Within HSE06, BaCa2Br6 (P-31m) is found to have a lattice constant a of 7.473 Å and a lattice constant c of 6.970 Å.
Within HSE06, ZrV3C4 (Pm-3m) is found to have a bulk modulus of 298 GPa.
LiTlPu2O8 (Cmmm) was studied in r2SCAN, where its mean electron effective mass equals 4.60 electron masses.
In experiments on GaSb (F-43m), the zone-centre TO phonon is 230 cm⁻¹ (zincblende). Within HSE06+D3, zinc-blende GaSb (F-43m) is found to have a TO phonon at Γ of 238 cm⁻¹.
Within r2SCAN, Gd4IrCd (F-43m) is found to have a volume of 27.0 Å³ per atom.
Mn5Al2B2 (Cmce) was studied in r2SCAN, where its states at the Fermi level equals 0.38 per eV per atom.
Within r2SCAN, PbAcO2F (P21/m) is found to have a hole mass (along a) of 0.80 m_e, a hole mass (along b) of 2.3 m_e and a hole mass (normal to the ab plane) of 4.6 m_e.
Within r2SCAN+rVV10, P4/mmm MnIr(101) on Fdd2 PdF4(010) is found to have a shortest distance across of 1.76 Å.
Within PBEsol, H2MnOCl2 (Pnma) is found to have a largest spin moment on one atom of 4.206 μB.
KPaSe2S (P4/mmm) was studied in r2SCAN+rVV10, where its calculated least direct gap with spin-orbit coupling equals 0.81 eV.
Within r2SCAN, LaRh2Sb (Pnma) is found to have a states at the Fermi level per eV per atom of its element (La 5d) of 0.32, a states at the Fermi level per eV per atom of its element (La 4f) of 0.055, a states at the Fermi level per eV per atom of its element (Rh 4d) of 0.50, a states at the Fermi level per eV per atom of its element (Sb 5s) of 0.017 and a states at the Fermi level per eV per atom of its element (Sb 5p) of 0.33.
Within PET-OMat-S (machine-learned potential), In3Al2P2Sb3 (R3m) (uniaxial strain ∥ [1-100]: +2.4%, transverse dimensions constant) is found to have an energy relative to the unstrained cell of 4.476 meV/atom and a uniaxial stress, positive in tension of 1.940 GPa.